orthorhombic Cu2Ge2Te3 (C222_1, no. 20) / r2SCAN+rVV10 / mass density: 5.99 g/cm3 / energy above the convex hull of competing phases: 42 meV atom⁻¹ / atomisation energy per atom: 3.47 eV/atom / Fermi-level density of states: 0.23 per eV per atom
monoclinic Li2Cu2NpTe4 (C2/m, no. 12) / r2SCAN+rVV10 / Drude plasma energy ħΩ_p: 2.18 eV / root-mean-square Fermi velocity: 3.98 ×10⁵ m/s / product of resistivity and mean free path: 43.5 ×10⁻¹⁶ Ω m² / lowest free-carrier plasma energy: 1.04 eV / highest plasma frequency ωp in any direction: 3.20 eV / figure of merit ρλ along the optimal transport axis: 22.5 ×10⁻¹⁶ Ω m²